First-principles data

monoclinic TiVTe₄ (C2/m)
functional: r²SCAN+rVV10
distance to the convex hull: 48 meV per atom
cohesive energy of the solid: 3.95 eV atom⁻¹
density of states at the Fermi level: 0.46 per eV per atom
bare electronic specific heat coefficient γ: 6.48 mJ/(mol K²)
mass per unit volume: 6.34 g/cc
formation enthalpy with spin-orbit coupling: -0.639 eV atom⁻¹

monoclinic ScZr₂Zn (Cm)
functional: r2SCAN meta-GGA
distance to the convex hull: 88 meV per atom
cohesive energy of the solid: 4.34 eV atom⁻¹
density of states at the Fermi level: 0.79 per eV per atom
bare electronic specific heat coefficient γ: 7.48 mJ/(mol K²)
mass per unit volume: 5.79 g/cc

ZrGa3Al2 (Cmmm)
functional: r2SCAN meta-GGA
distance to the convex hull: 131 meV per atom
cohesive energy of the solid: 3.81 eV atom⁻¹
density of states at the Fermi level: 0.41 per eV per atom
bare electronic specific heat coefficient γ: 5.76 mJ/(mol K²)
mass per unit volume: 5.80 g/cc

orthorhombic Y₅PtAg₂ (Pbam)
functional: r2SCAN meta-GGA
distance to the convex hull: 43 meV per atom
cohesive energy of the solid: 4.50 eV atom⁻¹
density of states at the Fermi level: 0.92 per eV per atom
bare electronic specific heat coefficient γ: 17.44 mJ/(mol K²)
mass per unit volume: 6.88 g/cc
formation enthalpy with spin-orbit coupling: -0.495 eV atom⁻¹

orthorhombic RhPt₅In₂ (Pbam)
functional: r2SCAN meta-GGA
distance to the convex hull: 16 meV per atom
cohesive energy of the solid: 5.22 eV atom⁻¹
density of states at the Fermi level: 0.83 per eV per atom
bare electronic specific heat coefficient γ: 15.68 mJ/(mol K²)
mass per unit volume: 16.97 g/cc
formation enthalpy with spin-orbit coupling: -0.365 eV atom⁻¹

monoclinic CaLa₇Mn₈O₂₄ (Pm)
functional: r²SCAN+U
distance to the convex hull: 0.0 meV per atom
density of states at the Fermi level: 0.10 per eV per atom
bare electronic specific heat coefficient γ: 9.2 mJ/(mol K²)
mass per unit volume: 6.40 g/cc

orthorhombic AgCuIrO₄ (Imma)
functional: r²SCAN+U
distance to the convex hull: 48 meV per atom
density of states at the Fermi level: 0.34 per eV per atom
bare electronic specific heat coefficient γ: 5.67 mJ/(mol K²)
mass per unit volume: 8.24 g/cc
formation enthalpy with spin-orbit coupling: -0.718 eV atom⁻¹

cubic Ag₃Sb₄F₂₄ (I-43d)
functional: r2SCAN meta-GGA
distance to the convex hull: 0.0 meV per atom
cohesive energy of the solid: 3.53 eV atom⁻¹
density of states at the Fermi level: 0.38 per eV per atom
bare electronic specific heat coefficient γ: 27.9 mJ/(mol K²)
mass per unit volume: 4.47 g/cc
formation enthalpy with spin-orbit coupling: -2.234 eV atom⁻¹

LiYbS2 (R-3m)
functional: r2SCAN meta-GGA
distance to the convex hull: 36 meV per atom
cohesive energy of the solid: 4.27 eV atom⁻¹
density of states at the Fermi level: 0.44 per eV per atom
bare electronic specific heat coefficient γ: 4.12 mJ/(mol K²)
mass per unit volume: 5.15 g/cc
formation enthalpy with spin-orbit coupling: -1.916 eV atom⁻¹

orthorhombic La₅AuSn₂ (Pbam)
functional: r2SCAN meta-GGA
distance to the convex hull: 12 meV per atom
cohesive energy of the solid: 4.49 eV atom⁻¹
density of states at the Fermi level: 0.61 per eV per atom
bare electronic specific heat coefficient γ: 11.60 mJ/(mol K²)
mass per unit volume: 7.06 g/cc
formation enthalpy with spin-orbit coupling: -0.801 eV atom⁻¹

tetragonal La₂PdPt₃Zn₄ (P-4m2)
functional: r2SCAN meta-GGA
distance to the convex hull: 26 meV per atom
cohesive energy of the solid: 4.34 eV atom⁻¹
density of states at the Fermi level: 0.42 per eV per atom
bare electronic specific heat coefficient γ: 10.0 mJ/(mol K²)
mass per unit volume: 10.64 g/cc
formation enthalpy with spin-orbit coupling: -0.829 eV atom⁻¹

Co8Ge2B3 (Pmmn)
functional: r2SCAN meta-GGA
distance to the convex hull: 69 meV per atom
cohesive energy of the solid: 5.03 eV atom⁻¹
density of states at the Fermi level: 0.44 per eV per atom
bare electronic specific heat coefficient γ: 13.5 mJ/(mol K²)
mass per unit volume: 8.42 g/cc